a-Ti₀.₆Al₀.₃₁Hf₀.₀₉O₁.₈₄₅ was studied in r2SCAN (remark: a learned potential made the glass), where its dielectric constant κ (static) equals 19.890.
a-Al₀.₆₂Y₀.₂₁Hf₀.₁₇O₁.₅₈₅ was studied in r2SCAN (remark: a learned potential made the glass), where its dielectric constant κ (static) equals 11.935.
a-SiCaAlOxNy (Si:Ca:Al = 41:30:29, O:N = 71:29) was studied in r2SCAN (remark: a learned potential made the glass), where its dielectric constant κ (static) equals 10.023.
Within r2SCAN, a-La₀.₆₉Hf₀.₁₈Si₀.₁₃O₁.₆₅₅ (remark: a learned potential made the glass) is found to have a dielectric constant κ (static) of 21.380.
a-Hf₀.₇₄Lu₀.₁₈Ti₀.₀₈O₁.₉₁ was studied in r2SCAN (remark: a learned potential made the glass), where its dielectric constant κ (static) equals 22.016.
Within r2SCAN, a-La₀.₆₉Si₀.₁₄Ta₀.₁₂Al₀.₀₅O₁.₆₉ (remark: a learned potential made the glass) is found to have a dielectric constant κ (static) of 22.360.
Within r2SCAN, amorphous Hf95Al5 oxide (remark: a learned potential made the glass) is found to have a dielectric constant κ (static) of 17.588.
Within r2SCAN, a-Ti₀.₅₃Ta₀.₃Al₀.₁₇O₂.₀₆₅ (remark: a learned potential made the glass) is found to have a dielectric constant κ (static) of 21.266.
Within r2SCAN, amorphous Hf61Al22Sc9Y8 oxynitride with 9% N (remark: a learned potential made the glass) is found to have a dielectric constant κ (static) of 18.517.
a-Si₀.₈₄Ge₀.₁₆O₂ was studied in r2SCAN (remark: a learned potential made the glass), where its dielectric constant κ (static) equals 4.299.
amorphous In68Sn23Si9 oxide was studied in r2SCAN (remark: a learned potential made the glass), where its dielectric constant κ (static) equals 14.259.
Within r2SCAN, a-In₀.₂As₀.₀₈Te₀.₇₂ (remark: a learned potential made the glass) is found to have a dielectric constant κ (static) of 28.187.
a-Si₀.₂₄As₀.₂₂Te₀.₅₄ was studied in r2SCAN (remark: a learned potential made the glass), where its dielectric constant κ (static) equals 14.089.
Within r2SCAN, amorphous B37N32H31 at 2.405 g/cm³ (remark: a learned potential made the glass) is found to have a dielectric constant κ (static) of 7.020.
Within r2SCAN, a-Zn₀.₅₂Sn₀.₃₃W₀.₁₅O₁.₆₃ (remark: a learned potential made the glass) is found to have a dielectric constant κ (static) of 15.0.
amorphous Sn40Ga33Zn27 oxide was studied in r2SCAN (remark: a learned potential made the glass), where its dielectric constant κ (static) equals 12.698.